DFT results

A15 vanadium-gallium by rVV10 → cell volume V 110.3 Å³, number of formula units Z 2, volume per atom 13.79 Å³
AgCuAl2 (Cmme) by DFT (r2SCAN) → cell volume V (Z = 4) 237.2 Å³
NiTi2S2Se2 (No. 8) by GFN1-xTB (tight binding) (remark: doubtful: it relaxed to a cell whose proportions differ from the given one's by over 8%) → cell volume V (14 atoms) 247.1 Å³, volume per atom 17.65 Å³
α-quartz SiO2 (P3221) by MACE-MPA-0+D3(BJ) (machine-learned potential) → cell volume V 113.8 Å³, number of atoms in the cell 9
Hf4Si3GeO16 (P-43m) by DFT (PBE) → cell volume V 573.8 Å³, number of atoms in the cell 24
YGaH6 (No. 166) by rVV10 → cell volume V (hexagonal axes) 210.3 Å³, number of formula units Z 3, volume per atom 8.762 Å³
Gd3Ga5O12 garnet by vdW-DF2 → cell volume V 2062 Å³, number of formula units Z 8, volume per atom 12.89 Å³
CoIr2Ni3GeSi5 (No. 25) by DFT (PBEsol) → cell volume V (12 atoms) 147.1 Å³, volume per atom 12.26 Å³
PbCu8Si3S12 (P1) by B3LYP → cell volume V 481.2 Å³, number of formula units Z 1, volume per atom 20.05 Å³
W3MoGe2Si6 (Pm) by MACE-MPA-0 (machine-learned potential) → cell volume V (12 atoms) 167.1 Å³, volume per atom 13.93 Å³
IrCoGe2 (No. 225) by DFT (PBEsol) → cell volume V 214.6 Å³, number of formula units Z 4
BaY2O2 (I4/mmm) by DFT (LDA) → cell volume V (10 atoms) 263.0 Å³, volume per atom 26.30 Å³
HoMnO3 (P63cm) by PBE+U → cell volume V (Z = 6) 382.5 Å³, volume per atom 12.75 Å³
Rb2TaSI5 (No. 107) by rev-vdW-DF2 → cell volume V (18 atoms) 714.6 Å³
NbS2 (Pa-3) by GFN1-xTB (tight binding) (remark: doubtful: this method may have relaxed the cell to another structure than the given one) → cell volume V 204.8 Å³, number of formula units Z 4, volume per atom 17.07 Å³
Pt4Cd (No. 166) by DFT (PBEsol) → cell volume V (hexagonal axes, 15 atoms) 233.9 Å³
BaSbO2Cl (No. 63) by r2SCAN+rVV10 → cell volume V (20 atoms) 411.2 Å³, volume per atom 20.56 Å³
Ir2Cu (No. 139) by optB88-vdW → cell volume V (Z = 2) 83.67 Å³
calcium titanate (No. 160) by MACE-MPA-0 (machine-learned potential) → cell volume V (hexagonal axes, Z = 3) 179.6 Å³
KLaZr2O6 (No. 25) by DFT (PBEsol) → cell volume V 140.4 Å³, number of atoms in the cell 10
ThMnFeAl2 (I-4m2) by DFT (r2SCAN) → cell volume V (10 atoms) 191.8 Å³
titanium tetrachloride (No. 13) by PBE+D3(BJ) → cell volume V (Z = 2) 247.9 Å³, volume per atom 24.79 Å³
Cu2Zn2S3 (No. 156) by DFT (r2SCAN) → cell volume V 123.8 Å³, number of atoms in the cell 7, volume per atom 17.68 Å³
B2 MgAg (No. 221) by PET-OMAD-S (machine-learned potential) → cell volume V 35.30 Å³, number of atoms in the cell 2, volume per atom 17.65 Å³